DFT results

Within HISS, Zr4Cr2Ti5Mn in Amm2 is found to have a unit-cell volume of 418.6 Å³ and a number of formula units Z of 2.

baddeleyite-type NbNO in P21/c was studied in LDA, where its unit-cell volume equals 122.7 Å³ and its number of formula units Z equals 4.

C49 TiSi2 in Cmcm was studied in PBEsol, where its unit-cell volume equals 166.9 Å³, its number of atoms in the cell equals 12 and its volume per atom equals 13.91 Å³.

Cu2Ga2SeSTe2 in C2 was studied in HSE06, where its unit-cell volume equals 383.2 Å³, its number of atoms in the cell equals 16 and its volume per atom equals 23.95 Å³.